First-principles data

According to DFT-HSE06, Y2FeZnC in P4/mmm has a cell volume of 88.59 Å³, a number of atoms in the cell of 5 and a volume per atom of 17.72 Å³.

At the MACE-MPA-0 (machine-learned potential) level, orthorhombic ordered Zr$_{0.25}$Ti$_{0.75}$O$_2$ in Immm shows a conventional cell volume of 271.8 Å³ and a number of atoms in the cell of 24.

According to r2SCAN+rVV10, RbAgO2 in Pmmm has a unit cell volume of 67.08 Å³ and a number of atoms in the cell of 4.

At the SCAN level, B1 CSi shows a unit-cell volume of 65.09 Å³, a number of atoms in the cell of 8 and a volume per atom of 8.137 Å³.

At the DFT-r2SCAN level, orthorhombic CsPo in Pbam shows a cell volume V of 388.4 Å³ and a number of atoms in the cell of 8.

At the DFT (LDA) level, rhombohedral IrNaS$_2$ in R3m shows a unit-cell volume (hexagonal axes) of 210.3 Å³ and a number of formula units Z of 3.

At the r2SCAN+D3(BJ) level, monoclinic Hf$_3$S$_4$Se$_3$TeZr in Cm shows a unit-cell volume of 595.5 Å³, a number of formula units Z of 2 and a volume per atom of 24.81 Å³.

According to DFT-r2SCAN, Cd4STeSe2 in Pm has a conventional cell volume of 235.6 Å³ and a number of formula units Z of 1.

According to PET-OMAD-S (machine-learned potential), monoclinic In$_3$S$_2$ in C2/m has a cell volume V of 237.2 Å³ and a number of formula units Z of 2.

According to SevenNet-0 (machine-learned potential), tetragonal Ba$_2$CrO$_5$SV in I4mm (remark: not the ground state) has a volume of the unit cell (Z = 2) of 288.1 Å³.

According to DFT-r2SCAN, tetragonal Li$_2$N$_2$V in P4$_2$/nmc has a cell volume V of 95.90 Å³ and a number of atoms in the cell of 10.

According to DFT-r2SCAN, tetragonal Au$_2$La$_4$O in I4/mmm has a cell volume V of 379.4 Å³ and a number of atoms in the cell of 14.

At the r2SCAN+rVV10 level, rhombohedral H$_4$I$_4$SeTe$_3$Ti$_4$ in R3m shows a volume of the conventional unit cell (hexagonal axes, Z = 3) of 977.2 Å³ and a volume per atom of 20.36 Å³.

According to PET-OMat-S (machine-learned potential), tetragonal FeTa$_7$ in I4/mmm has a unit cell volume of 276.5 Å³ and a number of formula units Z of 2.

At the DFT-PBEsol level, hexagonal Pd$_2$Sn$_3$ in P6$_3$/mmc shows a conventional cell volume (10 atoms) of 211.5 Å³ and a volume per atom of 21.15 Å³.

According to DFT-PBEsol, rhombohedral AlGaS$_6$Sc$_2$ in R3 has a unit cell volume (hexagonal axes) of 575.0 Å³ and a number of formula units Z of 3.

According to DFT-HSE06, triclinic MoN$_2$Na$_4$S$_2$ in P$\bar{1}$ has a cell volume of 369.5 Å³, a number of formula units Z of 2 and a volume per atom of 20.53 Å³.

According to DFT-HSE06, rocksalt GaN in Fm$\bar{3}$m has a cell volume V of 74.56 Å³ and a number of formula units Z of 4.

At the DFT-PBE level, trigonal Pb$_3$Si in P3m1 shows a volume of the conventional unit cell (4 atoms) of 147.7 Å³.

At the DFT-r2SCAN level, cubic Ba$_2$H$_6$Os in Fm$\bar{3}$m shows a cell volume V of 522.0 Å³, a number of atoms in the cell of 36 and a volume per atom of 14.50 Å³.

At the MACE-MPA-0 (machine-learned potential) level, monoclinic GeIn$_2$O$_7$Si in Cm shows a unit-cell volume (Z = 2) of 284.9 Å³.

According to DFT-PBEsol, orthorhombic GeNbSiTi in Pmmm has a unit cell volume of 123.9 Å³ and a number of atoms in the cell of 8.

According to r2SCAN+rVV10, monoclinic C$_5$H$_{13}$NO$_7$ in P2$_1$ has a unit-cell volume (Z = 2) of 416.0 Å³.

At the DFT-r2SCAN level, rocksalt AsY in Fm$\bar{3}$m shows a unit cell volume (Z = 4) of 197.6 Å³ and a volume per atom of 24.70 Å³.

According to DFT-HSE06, trigonal EuMn$_2$P$_2$ in P$\bar{3}$m1 (remark: doubtful) has a unit cell volume (5 atoms) of 110.9 Å³.

According to DFT-r2SCAN, hexagonal CeGa$_3$Pd$_2$ in P6/mmm has a unit cell volume (Z = 1) of 107.6 Å³.

According to r2SCAN+rVV10, AgBi2GaO5 in P21 has a conventional cell volume of 274.1 Å³ and a number of formula units Z of 2.

According to DFT-r2SCAN, GeCSi2O8 in C2 has a volume of the unit cell (24 atoms) of 280.6 Å³ and a volume per atom of 11.69 Å³.

At the DFT-r2SCAN level, marcasite-type OsP$_2$ shows a conventional cell volume (Z = 2) of 88.75 Å³ and a volume per atom of 14.79 Å³.

At the SevenNet-l3i5 (machine-learned potential) level, tetragonal Ca$_2$FO$_3$Sc in P4/nmm shows a unit cell volume (Z = 2) of 199.0 Å³.

According to DFT-r2SCAN, rhombohedral AgF$_4$Fe in R3 has a volume of the conventional unit cell (hexagonal axes, Z = 9) of 720.9 Å³.

According to DFT-PBEsol, BeAlB in F-43m has a unit cell volume (Z = 4) of 120.7 Å³.